Calculated properties

DFT (PBEsol) predicts that WMoO₆ (Imma) has a cell volume of 446.2 Å³, a number of atoms in the cell of 32 and a volume per atom of 13.94 Å³.
r2SCAN meta-GGA predicts that GdBiO3 (R-3) has a cell volume (hexagonal axes, Z = 6) of 476.4 Å³ and a volume per atom of 15.88 Å³.
r2SCAN meta-GGA predicts that ScNi₂P₂ (I4/mmm) has a cell volume of 129.1 Å³ and a number of formula units Z of 2.
DFT (PBEsol) predicts that Hf₂TaVC₄ (I4/mmm) has a cell volume of 177.3 Å³ and a number of formula units Z of 2.
r²SCAN+rVV10 gives SrAl₄ (I4/mmm) a cell volume (10 atoms) of 220.8 Å³.
OFR2 gives AgAl₂S₃I (Cm) a cell volume of 334.4 Å³ and a number of atoms in the cell of 14.
r2SCAN meta-GGA predicts that Mg2Ir5BeB2 (P4/mbm) has a cell volume of 244.2 Å³ and a number of formula units Z of 2.
DFT-LDA predicts that GeSb₂Se₂Te₂ (I4̄m2) has a cell volume (14 atoms) of 397.4 Å³.
r2SCAN meta-GGA gives LaCmO₃ (P3m1) a cell volume (5 atoms) of 78.55 Å³.
DFT-LDA predicts that VO (P4/nmm) has a cell volume (4 atoms) of 33.57 Å³ and a volume per atom of 8.391 Å³.
rSCAN predicts that KCl₃ (R3̄m) has a cell volume (hexagonal axes, Z = 3) of 459.6 Å³.
r2SCAN meta-GGA gives NaAsF6 (R-3) a cell volume (hexagonal axes) of 314.9 Å³, a number of formula units Z of 3 and a volume per atom of 13.12 Å³.